Computed values

TaNbPt2S6Se2 in Cm, -4.5% biaxial strain in the (001) plane
functional: rVV10
first-shell Nb bond distance (max.): 3.069 Å
(001) out-of-plane strain: 3.086 %